DFT results

At the r2SCAN+rVV10 level, InZr<sub>2</sub>Te<sub>4</sub> [P2/m, no. 10] shows a stiffness coefficient c<sub>46</sub> of -2.0 GPa.
At the r2SCAN+rVV10 level, NaCl-type strontium monoselenide (at a temperature of 300 K) shows a percentage ratio of third-order to harmonic forces under classical thermal sampling of 17, a percent of heat-carrying phonon scattering due to four-phonon processes of 20 and a 100 × κ<sub>C</sub>/(κ<sub>P</sub> + κ<sub>C</sub>) of 0.00.
According to HSE06+D3, C<sub>12</sub>H<sub>4</sub>P<sub>2</sub>Se<sub>2</sub> [P-1, no. 2] has a mean atomic volume of 15 Å³/atom.
At the r2SCAN level, K<sub>3</sub>Ca<sub>2</sub>TcO<sub>6</sub> [C2/m, no. 12] shows a formation energy per atom of -2.2 eV atom⁻¹.
At the PBEsol+DMFT at 600 K level, cubic perovskite PbVO<sub>3</sub> (double counting: following, bands: pbesol, kelvin: 600) shows a spectral weight on magnetic ions normalised to the total at the poorer edge of the DMFT energy gap, assigned 0 if there is no gap or a broad band sets it of 0.00 %.
At the r2SCAN+rVV10 level, Cs<sub>2</sub>Cu<sub>2</sub>NpTe<sub>4</sub> [C2/m, no. 12] shows a mean atomic volume of 33 Å³/atom.
At the r2SCAN level, Sr2NiPt [Amm2] shows a principal component of the electric field gradient at the nickel site of 1.17 ×10²¹ V/m², a η<sub>Q</sub>(Ni) of 0.07, an absolute value of the nuclear quadrupole coupling constant of nickel of 4.59 MHz and a highest zero-field quadrupole resonance frequency of the Ni nuclei of 2.29 MHz.
According to r2SCAN, Ni<sub>7</sub>Zn<sub>6</sub>Ge<sub>2</sub> [Fd-3m, no. 227] has a partial DOS of Ni 3d states at E<sub>F</sub> per eV and Ni atom of 0.53, a partial DOS of Zn 3d states at E<sub>F</sub> per eV and Zn atom of 0.010, a partial DOS of Ge 4s states at E<sub>F</sub> per eV and Ge atom of 0.046 and a partial DOS of Ge 4p states at E<sub>F</sub> per eV and Ge atom of 0.40.